As3 Ga1 In3 N1 (space group Amm2)
functional: DFT-PBEsol
conventional cell volume (Z = 2): 372.1 Å³

Zr4MoC5 (space group R-3m)
functional: PET-OMAD-S (machine-learned potential)
conventional cell volume (hexagonal axes): 362.7 Å³
number of atoms in the cell: 30

ordered GaAs0.25Sb0.75 (space group Amm2)
functional: PBEsol+D3
conventional cell volume: 427.0 Å³
number of atoms in the cell: 16
volume per atom: 26.69 Å³

Ca2ScPt4Ga3 (space group P-4m2)
functional: DFT (r2SCAN)
conventional cell volume (10 atoms): 192.2 Å³
volume per atom: 19.22 Å³

ordered Sn0.6Ge0.4 (space group R3m)
functional: optB88-vdW
conventional cell volume (hexagonal axes, 30 atoms): 944.1 Å³
volume per atom: 31.47 Å³

TaSn (space group P63/mmc)
functional: DFT-PBEsol
conventional cell volume (8 atoms): 207.2 Å³

NbMo3C4 (space group Fmm2)
functional: hybrid DFT (HSE06)
conventional cell volume: 333.4 Å³
number of formula units Z: 4

RbNiO2 (space group I-42d)
functional: r²SCAN+U
conventional cell volume (Z = 4): 256.6 Å³
volume per atom: 16.04 Å³

Ni1 Pt1 (space group Pm-3m)
functional: DFT-PBEsol
conventional cell volume (2 atoms): 25.48 Å³

bcc silver
functional: SCC-DFTB (tight binding)
conventional cell volume (2 atoms): 38.60 Å³
volume per atom: 19.30 Å³

Zn15OsO16 (space group P1)
functional: DFT (r2SCAN)
conventional cell volume (32 atoms): 383.0 Å³
volume per atom: 11.97 Å³

ordered CdTe0.5Se0.5 (space group R3m)
functional: r²SCAN+rVV10
conventional cell volume (hexagonal axes, 12 atoms): 376.9 Å³